DFT results

Task: estimate the r2SCAN+DMFT at 600 K with a fixed double counting, paramagnetic, with an assumed rate for phonons result for CoYGe [Pnma, No. 62] (remark: with mostly assumed scattering).
Answer: resistivity at 600 K by DMFT 125 μΩ cm and paramagnet's Seebeck coefficient at 600 K by DMFT -6 μV/K